Computed values

Formula  Symmetry  Case  Theory  Result
CsNdSe2O6  C2/c, no. 15  -  r2SCAN  average Cs Bader charge 0.88 e; average Nd Bader charge 2.32 e; average Se Bader charge 2.01 e; average O Bader charge -1.20 e
Ca2AuO2I  R-3m  +0.75% biaxial strain in the (10-10) plane  r2SCAN  theoretical band gap 2.52 eV